[PBEsol] monoclinic Zn7S5Se2 [C2/m]: average nearest-neighbor distance at the 6-coordinate Zn site = 2.552 Å